Q: What does r²SCAN give for Sc2Tc (I4/mmm)?
A: The cell volume V is 120.5 Å³ and the number of formula units Z is 2.

Task: estimate the r²SCAN result for HfTa2O7 (Cm).
Answer: unit-cell volume 844.2 Å³ and number of formula units Z 6

Q: What does r2SCAN+U give for LiV2O5 (C2/m)?
A: The cell volume V (32 atoms) is 361.9 Å³.

Q: What does r²SCAN give for Ba3Mo2As4 (Pm)?
A: The unit-cell volume is 797.9 Å³ and the number of formula units Z is 3.

Task: estimate the PET-OMat-S (machine-learned potential) result for TaNbO5 (Pm).
Answer: unit cell volume 100.0 Å³, number of atoms in the cell 7 and volume per atom 14.29 Å³

Task: estimate the r²SCAN result for LaYScAlO6 (R3).
Answer: unit-cell volume (hexagonal axes) 353.2 Å³ and number of formula units Z 3

Task: estimate the r²SCAN result for PdGa2O3 (C2/m).
Answer: volume of the conventional unit cell 1636 Å³, number of atoms in the cell 144 and volume per atom 11.36 Å³

Q: What does r2SCANh give for LuWO4 (P2/c)?
A: The unit cell volume is 140.3 Å³, the number of formula units Z is 2 and the volume per atom is 11.69 Å³.

Task: estimate the revTPSS result for Ta2V3Mo (R-3m).
Answer: cell volume (hexagonal axes) 274.5 Å³ and number of atoms in the cell 18

Q: What does r2SCAN+rVV10 give for TlSbTe2 (R-3m)?
A: The unit cell volume (hexagonal axes) is 399.5 Å³ and the number of formula units Z is 3.

Task: estimate the GGA-PBEsol result for Li3Ag (Fm-3m).
Answer: unit cell volume (Z = 4) 261.9 Å³

Q: What does r²SCAN give for Fe3Pd2Pt (Pmmm)?
A: The unit cell volume (Z = 2) is 165.4 Å³ and the volume per atom is 13.78 Å³.

Task: estimate the PBEsol+D3(BJ) result for Cs2AlCl5 (P4/mmm).
Answer: unit cell volume 237.1 Å³, number of atoms in the cell 8 and volume per atom 29.63 Å³

Task: estimate the r²SCAN result for TlNi2Se2 (I4/mmm).
Answer: cell volume V 202.2 Å³ and number of formula units Z 2

Q: What does PBE+D3(BJ) give for As (Cmce)?
A: The unit cell volume is 173.6 Å³, the number of atoms in the cell is 8 and the volume per atom is 21.70 Å³.

Q: What does GGA-PBEsol give for Mo2CoNi2Si4 (P-3m1)?
A: The unit-cell volume is 123.3 Å³ and the number of formula units Z is 1.

Task: estimate the r²SCAN result for Hf3Mn2Pt (P4/mmm).
Answer: conventional cell volume (Z = 1) 98.22 Å³

Q: What does rVV10 give for C32H34N2O2S2 (P-1) (remark: doubtful: the cell isn't fully relaxed)?
A: The volume of the unit cell is 643.9 Å³ and the number of atoms in the cell is 72.

Q: What does r²SCAN give for ThMg2 (I4/mmm)?
A: The cell volume is 158.4 Å³ and the number of atoms in the cell is 6.

Task: estimate the r²SCAN result for VGe (P213).
Answer: unit cell volume (Z = 4) 113.5 Å³

Q: What does GGA-PBEsol give for Ni3AgSn2Sb (Cm)?
A: The cell volume is 236.4 Å³ and the number of atoms in the cell is 14.

Q: What does GGA-PBEsol give for CdZnTe2 (Aem2)?
A: The volume of the unit cell is 989.1 Å³ and the number of atoms in the cell is 32.

Q: What does r2SCAN+U+rVV10 give for VIBr2 (P-1)?
A: The cell volume (8 atoms) is 249.5 Å³ and the volume per atom is 31.19 Å³.

Q: What does r²SCAN give for Sc2AuGa3 (P3m1)?
A: The volume of the conventional unit cell is 109.8 Å³ and the number of formula units Z is 1.